Simulation summary

SrMgSi in No. 62
functional: PBEsol
volume of the unit cell (12 atoms): 295.7 Å³

CaSn$_4$O$_8$ in No. 166
functional: CHGNet 0.3.0 (machine-learned potential)
volume of the unit cell (hexagonal axes): 650.0 Å³
number of atoms in the cell: 39
volume per atom: 16.67 Å³

LaAl$_2$Ge$_2$ in No. 164
functional: PBE
volume of the unit cell (Z = 1): 115.2 Å³

orthorhombic K$_3$SbS$_4$
functional: optB86b-vdW
volume of the unit cell (32 atoms): 907.2 Å³
volume per atom: 28.35 Å³

Sr$_2$MgGe$_2$ in No. 63
functional: r2SCAN
volume of the unit cell: 547.8 Å³
number of atoms in the cell: 20

TiSn$_3$S$_8$ in No. 166
functional: PBE
volume of the unit cell (hexagonal axes): 846.2 Å³
number of atoms in the cell: 36

Mg$_5$Si$_2$N$_6$ in No. 21
functional: HSE06
volume of the unit cell: 271.4 Å³
number of atoms in the cell: 26

Zr$_3$N in No. 182
functional: MACE-MPA-0 (machine-learned potential)
volume of the unit cell (8 atoms): 145.9 Å³

YHfAg in No. 11
functional: PBEsol
volume of the unit cell: 134.6 Å³
number of atoms in the cell: 6

K2HgSnSe4 in I-42m
functional: r²SCAN+rVV10
volume of the unit cell: 450.6 Å³
number of formula units Z: 2

Ca$_2$Pd$_2$Zn in No. 12
functional: PBEsol
volume of the unit cell (10 atoms): 206.8 Å³

MnN$_2$O$_6$ in No. 205
functional: PET-OMat-S (machine-learned potential)
volume of the unit cell: 478.8 Å³
number of atoms in the cell: 36

Ti$_2$Mn$_4$Al$_3$ in No. 164
functional: PET-OMat-S (machine-learned potential)
volume of the unit cell: 117.9 Å³
number of formula units Z: 1

LaTmS3 in P21/m
functional: r2SCAN
volume of the unit cell: 934.4 Å³
number of atoms in the cell: 40

AgCuO$_2$ in No. 12
functional: HSE06
volume of the unit cell (Z = 2): 105.4 Å³

Pb$_3$SnS$_2$Se$_2$ in No. 25
functional: PBEsol
volume of the unit cell (8 atoms): 211.7 Å³

BaP2O6 in P21/c
functional: r2SCAN
volume of the unit cell: 506.2 Å³
number of formula units Z: 4

Ni$_3$IrPt$_2$ in No. 12
functional: r2SCAN
volume of the unit cell (Z = 2): 157.8 Å³

Tl$_5$Nb$_3$Se$_6$ in No. 157
functional: r²SCAN+rVV10
volume of the unit cell: 360.1 Å³
number of formula units Z: 1

LiGaGe$_2$O$_6$ in No. 146
functional: HSE06
volume of the unit cell (hexagonal axes, 30 atoms): 278.7 Å³

monoclinic RbK3Cl5 in #12
functional: r2SCAN
volume of the unit cell: 1313 Å³
number of formula units Z: 4

HT-LiCoO2
functional: SevenNet-0 (machine-learned potential)
volume of the unit cell (hexagonal axes): 97.98 Å³
number of atoms in the cell: 12

Cd$_2$Sn$_2$S$_3$Se in No. 8
functional: PBEsol
volume of the unit cell: 380.3 Å³
number of formula units Z: 2

wurtzite GaP in P63mc
functional: HSE06
volume of the unit cell: 81.68 Å³
number of formula units Z: 2